Calculated properties

Within DFT (r2SCAN), LiAcO2 [Cmcm] is found to have an average atomic basin volume of lithium from Bader analysis of 2.8 Å³, an average atomic basin volume of actinium from Bader analysis of 21.0 Å³ and an average atomic basin volume of oxygen from Bader analysis of 15.4 Å³.
VMoSe4 [P-6m2] was studied in r²SCAN+rVV10, where its average atomic basin volume of vanadium from Bader analysis equals 9.8 Å³, its average atomic basin volume of molybdenum from Bader analysis equals 13.9 Å³ and its average atomic basin volume of selenium from Bader analysis equals 25.0 Å³.
ZrNiSi [P21/m] was studied in DFT (r2SCAN), where its average atomic basin volume of zirconium from Bader analysis equals 13.5 Å³, its average atomic basin volume of nickel from Bader analysis equals 13.8 Å³ and its average atomic basin volume of silicon from Bader analysis equals 17.2 Å³.
HfZr5C5 [C2/m] was studied in DFT (r2SCAN), where its average atomic basin volume of hafnium from Bader analysis equals 11.5 Å³, its average atomic basin volume of zirconium from Bader analysis equals 14.0 Å³ and its average atomic basin volume of carbon from Bader analysis equals 14.8 Å³.
Ba3SiBr2 [Immm] was studied in r²SCAN+rVV10, where its average atomic basin volume of barium from Bader analysis equals 31.2 Å³, its average atomic basin volume of silicon from Bader analysis equals 53.0 Å³ and its average atomic basin volume of bromine from Bader analysis equals 42.0 Å³.
Within DFT (r2SCAN), NaMgCuH4 [P21/m] is found to have an average atomic basin volume of sodium from Bader analysis of 9.9 Å³, an average atomic basin volume of magnesium from Bader analysis of 5.9 Å³, an average atomic basin volume of copper from Bader analysis of 16.3 Å³ and an average atomic basin volume of hydrogen from Bader analysis of 10.8 Å³.
Within DFT (r2SCAN), RhPd4Pt5 [P4/mmm] is found to have an average atomic basin volume of rhodium from Bader analysis of 13.4 Å³, an average atomic basin volume of palladium from Bader analysis of 13.9 Å³ and an average atomic basin volume of platinum from Bader analysis of 16.2 Å³.
C2H2O4Pb [P212121] was studied in r²SCAN+rVV10, where its average atomic basin volume of lead from Bader analysis equals 21.4 Å³, its average atomic basin volume of hydrogen from Bader analysis equals 5.2 Å³, its average atomic basin volume of carbon from Bader analysis equals 5.8 Å³ and its average atomic basin volume of oxygen from Bader analysis equals 14.8 Å³.